Computed values

r²SCAN+rVV10 gives trigonal HgBr2 [P3m1] an a-axis lattice constant of 4.036 Å, a unit cell dimension c of 18.73 Å, a D_calc of 6.798 g/cm³ and an avg. NN distance r_NN of 2.822 Å. In experiments on HgBr2 (orthorhombic, Cmc21), the density is 6.11 g/cm³.
r2SCAN gives BeP2 [P41212] a formation enthalpy of -0.38 eV per atom.
r2SCAN gives monoclinic KCmW2O8 [C2/c] a formation energy relative to the convex hull of 0.0 meV atom⁻¹, a cohesive energy (E_coh) of 6.32 eV per atom, a D_calc of 7.88 g/cm³, a M_tot of 0.00 μB per formula unit and a formation enthalpy with spin-orbit coupling of -2.696 eV per atom.
r2SCAN gives ScNb2 [P-3m1] a volume of 19.5 Å^3/atom.
r2SCAN predicts that monoclinic Zr2ZnAl2 [C2/m] has a ρλ along the worst axis of 32.9 ×10⁻¹⁶ Ω m².
r²SCAN with HSE06 band edges gives v_As in rhombohedral ZnAlAsS [R3m] (under the most favorable growth conditions for the defect) (remark: further charges may be stable) a formation energy (charge +3, Fermi level at VBM) of 1.57 eV, a formation energy (charge +2, Fermi level at VBM) of 1.97 eV, a formation energy (charge +1, Fermi level at VBM) of 2.07 eV, a formation energy (charge 0, Fermi level at VBM) of 3.30 eV, a formation energy (charge -1, Fermi level at VBM) of 4.51 eV and a formation energy (charge -2, Fermi level at VBM) of 6.88 eV.
r²SCAN+rVV10 gives orthorhombic Cu2MoO6 [Pbcn] a formation enthalpy of -1.21 eV per atom.
r²SCAN+D3(BJ) predicts that C2HgN2 [I-42d] (at 0.5 GPa) has an a-axis lattice constant of 9.446 Å, a unit cell dimension c of 8.615 Å, a D_calc of 4.366 g/cm³, an avg. NN distance r_NN of 1.329 Å, a min. Hg–1NN distance of 2.027 Å and a longest center-to-vertex distance in the Hg coordination polyhedron of 2.027 Å. Experiment gives C2HgN2 (I-42d) at ambient pressure a = 9.693, c = 8.896 Å (single crystal) and a density of 3.996 g/cm³.
HSE06 gives monoclinic AuGaSTe [Cc] a bulk modulus B of 22 GPa.
HSE06 gives rhombohedral Ga(OH)3 [R-3] a theoretical energy gap of 6.14 eV.
r²SCAN+rVV10 gives a tetragonal MoO2(100)/trirutile MgTa2O6(101) junction a d_min (film–substrate) of 1.89 Å and an interface dipole potential step ΔV of 1.22 eV.
r²SCAN with spin–orbit coupling gives orthorhombic Ca5Si2O8(SO4) [Pnma] an electronic band gap at the r2SCAN+SOC level of 5.12 eV.
r²SCAN+rVV10 predicts that tetragonal Cs2TlAg2Br7 [I4/mmm] has a reflectance dip wavelength of 540 nm and a minimum reflectance of the dip of 2 %.
r²SCAN+rVV10 gives orthorhombic Y2SeS2 [Ibca] a volume of 26.4 Å^3/atom.
r²SCAN+U gives K2Mn3V2O8(CO3) [P63/m] a net magnetization of 0.00 Bohr magnetons per atom.
r²SCAN+rVV10 gives a cubic LiBr(100)/hexagonal TlInS2(0001) junction an interfacial work of separation of 0.179 J/m2, a d_min (film–substrate) of 3.13 Å and an interface dipole potential step ΔV of -0.171 eV.
r2SCAN gives rhombohedral Y4O4(O2)F2 [R-3m] a formation enthalpy of -3.65 eV per atom.
G0W0@r²SCAN, before the exciton predicts that rhombohedral Y3InO6 [R-3] has a theoretical G0W0 band gap without excitonic effects of 5.71 eV.
r2SCAN gives orthorhombic Sr2Au3Ga4Si2 [Cmmm] a perceptual lightness L* of 78, a CIELAB a* (+ red, − green) of 0.00, a b* of 0.00 and a C* (CIELAB color) of 1.
PBEsol gives Hf substituting for U in UCu2Ge2 [I4/mmm] (1 in 5) an a-axis lattice constant of 3.931 Å, a unit cell dimension c of 10.35 Å, a mean distance between the dopant and its 16 nearest neighbours of 3.126 Å and a relative change in volume per atom of -1.436 %.
r2SCAN gives orthorhombic Sr3IrIn [Pmmn] (remark: metallic, and in good metals electrons carry most of the heat) a ratio of bulk modulus to shear modulus of 2.31, a v_l of 2.59 km/s, a shear wave velocity of 1.36 km/s, an average sound velocity of 1.52 km/s, a characteristic Debye temperature Θ of 137 K and a minimum lattice contribution to the thermal conductivity of 0.27 W/m-K.
r²SCAN+rVV10 predicts that orthorhombic BaRhBi2 [Cmcm] has a density of states at the Fermi energy including spin-orbit interaction of 0.51 per eV per atom.
r2SCAN gives Sr6SnO8 [Fm-3m] (at 600 K) an upper cut-off frequency enclosing 50% of the integrated spectral thermal conductivity κ(ω) for 100 nm grains of 68 cm^-1 and an upper cut-off frequency enclosing 90% of the integrated spectral thermal conductivity κ(ω) for 100 nm grains of 195 cm^-1.
PBEsol gives rhombohedral CsNbCl6 [R-3m] a volume of 31.3 Å^3/atom.
r²SCAN+rVV10 gives Ti(H2PO4)(PO4) [P21/c] a first moment of the normalized titanium partial phonon density of states of 333 cm^-1, a first moment of the normalized hydrogen partial phonon density of states of 1628 cm^-1, a first moment of the normalized phosphorus partial phonon density of states of 640 cm^-1 and a first moment of the normalized oxygen partial phonon density of states of 509 cm^-1.
r2SCAN predicts that orthorhombic CaCuIn2 [Cmcm] has a ρλ along the worst axis of 23.6 ×10⁻¹⁶ Ω m².
r²SCAN+rVV10 gives tetragonal Rb2RaBr4 [I-42d] a volume of 36.2 Å^3/atom.
r²SCAN with HSE06 band edges gives Be_B in orthorhombic Li3BS3 [Pnma] (under the most favorable growth conditions for the defect) a formation energy (charge +1, Fermi level at VBM) of 0.81 eV, a formation energy (charge 0, Fermi level at VBM) of 1.18 eV and a formation energy (charge -1, Fermi level at VBM) of 2.53 eV.
r²SCAN+rVV10 with HSE06 band edges gives P63/mmc Zr2InN(0001) on Pm-3m KTaO3(100) (remark: this method failed a lab check: a barrier's change between two metals on one substrate) a Schottky barrier Φ_n of -0.155 eV and a Schottky barrier Φ_p of 3.59 eV.
r²SCAN+U predicts that Rb2Co2O3 [Pnma] has a net magnetization of 0.00 Bohr magnetons per atom.
HSE06 gives Ir on In's site in amorphous InGaZnO4 (remark: this method failed its lab check; a learned potential made the glass; often metastable) a SD of the (0/-1) level above E_V over sites of 0.48 eV, a SD of the (-1/-2) level above E_V over sites of 0.31 eV and a SD of the (0/-2) level above E_V over sites of 0.31 eV.
r2SCAN predicts that monoclinic LiY3Si2O8F2 [C2/c] has a formation energy relative to the convex hull of 0.0 meV atom⁻¹, a cohesive energy (E_coh) of 6.59 eV per atom and a D_calc of 4.36 g/cm³.